DFT results

NiCu3 (R-3m) by r2SCAN → spectral reflectance R(λ) at 450 nm 59 %, spectral reflectance R(λ) at 550 nm 65 %, spectral reflectance R(λ) at 633 nm 68 %, spectral reflectance R(λ) at 650 nm 68 %